First-principles data

Compound & Symmetry & Theory & Calculated smallest direct gap [eV] \\
\hline
NaLi2F3 & Immm & GW (G0W0@PBE) & 11.85 \\